1. triclinic V$_{4}$O$_{3}$F$_{9}$ [#1]: HSE06 hybrid DFT calculated minimum direct energy gap 2.35 eV
2. tetragonal ZrCu$_{2}$Ga$_{2}$ [#139]: r2SCAN meta-GGA Bader volume averaged over Zr sites 15.7 Å³, Bader volume averaged over Cu sites 14.1 Å³, Bader volume averaged over Ga sites 16.5 Å³
3. chalcopyrite cadmium tin arsenide [#122], neutral As vacancy, at the As-rich extreme: r²SCAN+rVV10 unrelaxed defect formation energy 2.46 eV
4. (001)-oriented monoclinic ordered In$_{0.5}$GaAl$_{0.5}$S$_{3}$ surface [#15], 9.3 Å thick layer: HSE06 hybrid DFT calculated E$_{gap}$ 2.65 eV